Simulation summary

Task: estimate the GGA-PBE result for δ-TaN.
Answer: volume of the conventional unit cell (Z = 4) 86.38 Å³

Task: estimate the r²SCAN result for V$_{3}$RbO$_{8}$ (P2$_{1}$/m).
Answer: volume of the conventional unit cell (24 atoms) 332.4 Å³

Q: What does PBE0 give for NaICl$_{2}$ (C2/c)?
A: The volume of the conventional unit cell (16 atoms) is 511.9 Å³.

Task: estimate the GGA-PBEsol result for PtNiTa (C2/m).
Answer: volume of the conventional unit cell 348.2 Å³ and number of atoms in the cell 24

Task: estimate the PET-MAD-S 1.6 (machine-learned potential) result for Al$_{2}$InYN$_{4}$ (R3m).
Answer: volume of the conventional unit cell (hexagonal axes) 261.3 Å³ and number of formula units Z 3

Q: What does HSE give for HfIn5Pt4 (C2/m)?
A: The volume of the conventional unit cell (20 atoms) is 403.9 Å³.

Q: What does r²SCAN give for MgSc$_{8}$C$_{5}$ (C2/m)?
A: The volume of the conventional unit cell is 475.7 Å³ and the number of atoms in the cell is 28.

Q: What does OFR2 give for RuIr$_{2}$TaSi$_{2}$ (I4mm)?
A: The volume of the conventional unit cell (24 atoms) is 327.2 Å³.

Task: estimate the r²SCAN+rVV10 result for RuTlK$_{2}$Br$_{6}$ (P-1).
Answer: volume of the conventional unit cell (Z = 1) 323.1 Å³

Task: estimate the GGA-PBE result for La$_{2}$Be$_{3}$As$_{4}$ (P-6m2).
Answer: volume of the conventional unit cell 220.1 Å³, number of formula units Z 1 and volume per atom 24.46 Å³

Q: What does GAM give for Ru$_{4}$NbGe$_{3}$ (I4/mmm)?
A: The volume of the conventional unit cell (16 atoms) is 226.7 Å³.

Q: What does r²SCAN give for Ga$_{5}$P$_{2}$As$_{2}$Sb (C2)?
A: The volume of the conventional unit cell is 455.2 Å³, the number of formula units Z is 2 and the volume per atom is 22.76 Å³.

Q: What does r²SCAN+rVV10 give for Sr$_{4}$SeSBr$_{4}$ (C2/m)?
A: The volume of the conventional unit cell is 663.9 Å³, the number of formula units Z is 2 and the volume per atom is 33.19 Å³.

Task: estimate the GGA-PBE result for Mo$_{2}$NbV$_{2}$C$_{5}$ (I4/mmm).
Answer: volume of the conventional unit cell (Z = 2) 201.8 Å³ and volume per atom 10.09 Å³

Q: What does SevenNet-0 (machine-learned potential) give for Fe$_{3}$Ru$_{3}$TiHf$_{2}$Ge$_{3}$ (Imm2)?
A: The volume of the conventional unit cell (Z = 2) is 338.2 Å³ and the volume per atom is 14.09 Å³.

Q: What does GGA-PBEsol give for Tl2BiP2S7 (C2/c)?
A: The volume of the conventional unit cell (Z = 8) is 2426 Å³.

Task: estimate the r²SCAN+rVV10 result for Na2Ba3 (I4/mmm).
Answer: volume of the conventional unit cell 549.4 Å³, number of atoms in the cell 10 and volume per atom 54.94 Å³

Task: estimate the DFT-LDA result for GaB$_{2}$As$_{3}$ (P3m1).
Answer: volume of the conventional unit cell (12 atoms) 195.6 Å³ and volume per atom 16.30 Å³

Task: estimate the OFR2 result for SrLi$_{2}$GeS$_{4}$ (I-42m).
Answer: volume of the conventional unit cell (16 atoms) 326.9 Å³

Task: estimate the WC result for BaZn4GeSi2 (P4/mmm).
Answer: volume of the conventional unit cell 151.5 Å³, number of formula units Z 1 and volume per atom 18.93 Å³

Task: estimate the r²SCAN result for Nb$_{5}$NaSe$_{8}$ (C2/m).
Answer: volume of the conventional unit cell (Z = 2) 585.5 Å³

Task: estimate the HSE result for H-phase AlTi$_{2}$N.
Answer: volume of the conventional unit cell (Z = 2) 103.2 Å³

Q: What does r²SCAN give for Sc3ZnC (P63/m)?
A: The volume of the conventional unit cell is 183.9 Å³, the number of formula units Z is 2 and the volume per atom is 18.39 Å³.

Q: What does r²SCAN give for Re$_{2}$Mo$_{3}$Ba$_{3}$RbCsO$_{20}$ (C2)?
A: The volume of the conventional unit cell (60 atoms) is 1094 Å³.